- orthorhombic Sc5HfTaN8 (scandium hafnium tantalum nitride) in Immm, #71: r²SCAN volume of the unit cell 360.0 Å³, number of formula units Z 2, volume per atom 12.00 Å³
- BiMnF6 in P21/m: r2SCAN+U+rVV10 volume of the unit cell 1037 Å³, number of formula units Z 10
- rhombohedral Na2CdMnCl6 (sodium cadmium manganese chloride) in R3, #146: PET-OMat-S (machine-learned potential) volume of the unit cell (hexagonal axes, 30 atoms) 731.7 Å³, volume per atom 24.39 Å³
- cubic HfIn3N4 (hafnium indium nitride) in Pm-3m, #221: GFN1-xTB (tight binding) volume of the unit cell (Z = 1) 116.7 Å³, volume per atom 14.58 Å³
- monoclinic Ni3SbI3 in Pm, #6: r²SCAN volume of the unit cell 178.4 Å³, number of formula units Z 1
- kesterite SnZnAg2Te4: GGA-PBEsol volume of the unit cell 498.5 Å³, number of atoms in the cell 16
- Ca4Fe3B2C3 in C2/m: GGA-PBE volume of the unit cell 404.6 Å³, number of atoms in the cell 24, volume per atom 16.86 Å³
- BeZnHgSe3 in Cm: r²SCAN volume of the unit cell (12 atoms) 271.3 Å³
- hexagonal Sn2S (tin sulfide) in P6_3/mmc, #194: LDA volume of the unit cell 137.3 Å³, number of formula units Z 2, volume per atom 22.88 Å³
- orthorhombic Ti6IrN4 (titanium iridium nitride) in Cmcm, #63: r²SCAN volume of the unit cell (Z = 4) 497.2 Å³
- cubic V2MoIr intermetallic in Fm-3m, #225: vdW-DF2 volume of the unit cell (16 atoms) 240.5 Å³
- rhombohedral Hf2TiN2 (hafnium titanium nitride) in R-3m, #166: r²SCAN volume of the unit cell (hexagonal axes) 194.7 Å³, number of atoms in the cell 15
- rhombohedral Pt3Sn2Pb intermetallic in R32, #155: r²SCAN volume of the unit cell (hexagonal axes) 754.0 Å³, number of formula units Z 6
- LaY2GaO6 in Cc: r²SCAN volume of the unit cell 563.2 Å³, number of atoms in the cell 40
- BaBiO3 in Pm-3m: r²SCAN volume of the unit cell (5 atoms) 83.93 Å³, volume per atom 16.79 Å³
- orthorhombic Ca4MgAl3 intermetallic in Pbcm, #57: r²SCAN volume of the unit cell 874.9 Å³, number of atoms in the cell 32
- monoclinic TiMoAl4 intermetallic in P2/m, #10: GGA-PBE volume of the unit cell (12 atoms) 186.7 Å³, volume per atom 15.56 Å³
- AgSn2Te3 in Immm: r²SCAN volume of the unit cell 350.2 Å³, number of atoms in the cell 12
- tetragonal La2SrS2F4 in I4/mmm, #139: r²SCAN volume of the unit cell (Z = 2) 325.8 Å³
- monoclinic Sn4S5TeSe2 in Cm, #8: GGA-PBEsol volume of the unit cell 604.8 Å³, number of atoms in the cell 24
- monoclinic Y2AlInO6 (yttrium aluminum indium oxide) in Cm, #8: MACE-MPA-0 (machine-learned potential) volume of the unit cell 792.5 Å³, number of formula units Z 6
- HfZrTaN3 in P-3m1: GGA-PBE volume of the unit cell 138.0 Å³, number of formula units Z 2
- orthorhombic RhCoCuNi intermetallic in Pmm2, #25: PET-OMat-S (machine-learned potential) volume of the unit cell 48.48 Å³, number of formula units Z 1, volume per atom 12.12 Å³
- rhombohedral Ca2Co3Ag intermetallic in R-3m, #166: GGA-PBEsol volume of the unit cell (hexagonal axes) 293.2 Å³, number of formula units Z 3